K3Cu3Ta2Se8 in C2/c; r2SCAN+rVV10; volume of the unit cell: 1722 Å³; number of formula units Z: 4
FeCoB in No. 38; PET-OMat-S (machine-learned potential); volume of the unit cell (Z = 8): 212.8 Å³
ordered Cd₀.₅Hg₀.₅S in No. 115; PET-MAD-S 1.6 (machine-learned potential); volume of the unit cell (4 atoms): 103.1 Å³
PdIn₂ in No. 71; PET-OMat-S (machine-learned potential); volume of the unit cell: 122.7 Å³; number of atoms in the cell: 6
Ni6CuAgGa4 in I4/mmm; GGA-PBEsol; volume of the unit cell (Z = 2): 287.1 Å³; volume per atom: 11.96 Å³
Nb4Pt in R-3m; HSE; volume of the unit cell (hexagonal axes, 15 atoms): 256.7 Å³; volume per atom: 17.12 Å³
SrLa₃Te₄ in No. 65; r2SCAN+rVV10; volume of the unit cell (Z = 2): 548.5 Å³
rock-salt aluminum nitride; PBE+D3; volume of the unit cell (8 atoms): 66.30 Å³
Cd₂SeTe in No. 122; SCAN+rVV10; volume of the unit cell: 500.3 Å³; number of formula units Z: 4
CoOsSb₄ in No. 12; r²SCAN; volume of the unit cell (Z = 4): 501.1 Å³
K2CuAuI6 in I4/mmm; vdW-DF-C09; volume of the unit cell (Z = 2): 728.1 Å³
oldhamite (calcium sulfide); revTPSS; volume of the unit cell: 184.7 Å³; number of formula units Z: 4; volume per atom: 23.09 Å³
C3H3BrN2O3 in P21/m; MACE-MPA-0+D3(BJ) (machine-learned potential); volume of the unit cell: 316.4 Å³; number of formula units Z: 2
Pb2PNbO6 in Pmm2; GGA-PBEsol; volume of the unit cell (10 atoms): 139.4 Å³
Pm3CO2 in C2/c; r²SCAN; volume of the unit cell: 395.3 Å³; number of atoms in the cell: 24
LaGaSe2 in Cm; GGA-PBEsol; volume of the unit cell: 382.8 Å³; number of atoms in the cell: 16; volume per atom: 23.92 Å³